DFT results

Crystal, Symmetry, Functional, Result
KPtUS3, No. 63, r2SCAN meta-GGA, magnitude of the Pt spin magnetic moment with spin-orbit coupling 0.10 μB; magnitude of the U spin magnetic moment with spin-orbit coupling 1.48 μB
Y2BiOsO8, No. 65, r2SCAN meta-GGA, magnitude of the Os spin magnetic moment with spin-orbit coupling 0.32 μB; net spin magnetic moment including spin–orbit interaction 0.65 μB per formula unit
AgHgPuO5, No. 15, r2SCAN meta-GGA, magnitude of the Pu spin magnetic moment with spin-orbit coupling 0.95 μB
NiPd6Sb, C2/m, r2SCAN meta-GGA, magnitude of the Ni spin magnetic moment with spin-orbit coupling 1.20 μB; net spin magnetic moment including spin–orbit interaction 1.49 μB per formula unit